When Cs2NaNF6 in Fm-3m is calculated with rev-vdW-DF2, the unit cell volume (Z = 4) is 634.4 Å³. We ran DFT-PBE on Rb2CdSeSO6 in R-3m and found that its unit cell volume (hexagonal axes) is 1173 Å³, its number of atoms in the cell is 66 and its volume per atom is 17.77 Å³. We ran DFT (LDA) on SbH (antimony monohydride) in Ama2 and found that its unit cell volume is 149.5 Å³ and its number of atoms in the cell is 8. When Ti3VAlSiC2 in P3m1 is calculated with DFT-r2SCAN, the unit cell volume (Z = 1) is 102.5 Å³. When fcc calcium metal is calculated with r²SCAN+D3(BJ), the unit cell volume (4 atoms) is 168.6 Å³ and the volume per atom is 42.16 Å³. We ran DFT-r2SCAN on ScHf2Rh4Zn in R-3m and found that its unit cell volume (hexagonal axes) is 384.3 Å³ and its number of formula units Z is 3. When ordered Ga0.5In0.5N in R-3m is calculated with SCAN, the unit cell volume (hexagonal axes) is 131.7 Å³ and the number of atoms in the cell is 12. When InAlO3 in R3c is calculated with DFT-PBE, the unit cell volume (hexagonal axes, 30 atoms) is 316.2 Å³ and the volume per atom is 10.54 Å³.